Within the Bethe-Salpeter equation (on r2SCAN's bands), KTeO3 in Fm-3m (gap: G0W0) is found to have a Bethe-Salpeter binding energy Eb of the first singlet exciton of 0.117 eV, an energy difference ΔE between the lowest bright exciton and the lowest singlet state of 0.000 meV, an energy of the first non-dark singlet exciton relative to the lowest singlet of 0.000 meV, a total oscillator strength of the first bright excitonic transition of 3.78 per nm³, a polarization-maximized oscillator strength of the lowest bright excitonic transition of 3.8 per nm³ and an exciton singlet–triplet splitting of 46.3 meV.
Within the Bethe-Salpeter equation (on r2SCAN's bands), YTiTaO6 in P3 (gap: G0W0) is found to have a Bethe-Salpeter binding energy Eb of the first singlet exciton of 1.012 eV, an energy of the first non-dark singlet exciton relative to the lowest singlet of 0.000 meV and an exciton singlet–triplet splitting of 171.4 meV.